First-principles data

According to r2SCAN meta-GGA, Sc2Fe3Al (No. 194) has a DOS(E_F) of 0.67 per eV per atom.
At the r2SCAN meta-GGA level, SrRh4As2 (P42/mnm) shows a DOS(E_F) of 0.56 per eV per atom.
At the r2SCAN meta-GGA level, Er2RhSi3 (No. 194) shows a DOS(E_F) of 0.25 per eV per atom.
According to r2SCAN meta-GGA, Nb4Co4Si7 (No. 139) has a DOS(E_F) of 0.50 per eV per atom.
According to r2SCAN meta-GGA, Sc4AuAlC2 (No. 187) has a DOS(E_F) of 0.46 per eV per atom.
At the r2SCAN meta-GGA level, SrMgIr2Ga2 (No. 164) shows a DOS(E_F) of 0.32 per eV per atom.
According to r2SCAN meta-GGA, Zr2CrFe3 (No. 194) has a DOS(E_F) of 0.81 per eV per atom.
At the r2SCAN meta-GGA level, CsSn4O8 (No. 87) shows a DOS(E_F) of 0.093 per eV per atom.